Crystal	Space group	Theory	Stiffness coefficient c44 [GPa]	Stiffness coefficient c55 [GPa]	Stiffness coefficient c66 [GPa]
CdBeTe2	Pmc21	r²SCAN+rVV10	20.1	18.7	19.6